Calculated properties

GGA-PBEsol run on triclinic AgCd₂AlSe₄ (space group #1), P1 order with 54% unlike pairs finished: relative energy E_rel (reference: Cm ordering) = 11.04 meV atom⁻¹